When In in place of Si at the interface of NiSi2(001) on Si(001) (1.69×10¹⁴ per cm²) is calculated with r2SCAN (remark: an idealized interface; this method failed its lab check), the dopant energy on the Si sublattice deep inside NiSi2, relative to the primary interface site is 0.21 eV.

When Ti in place of Ni at the interface of NiSi2(001) on Si(001) (1.69×10¹⁴ per cm²) is calculated with r2SCAN (remark: another sort of site lies lower; an idealized interface; this method failed its lab check), the energy of an interstitial in bulk Si relative to the main interface site is 0.64 eV, the site energy w.r.t. the main interface site (substituting for Ni, 1st NiSi2 atomic layer) is 0.00 eV, the relative energy (Si site in the 2nd atomic layer of NiSi2 vs. main interface site) is -1.42 eV, the site energy for Ni-site substitution in the third atomic plane of NiSi2 (referenced to the main interfacial site) is 0.37 eV, the dopant energy on the Ni sublattice deep inside NiSi2, relative to the primary interface site is 0.06 eV and the dopant energy on the Si sublattice deep inside NiSi2, relative to the primary interface site is -1.43 eV.